Calculated properties

[r2SCAN] TiGa2MgO6 (space group R3), constrained to the MgAl2TiO6 lattice: softest optical mode frequency at q = 0 (negative if unstable) = 184.8 cm-1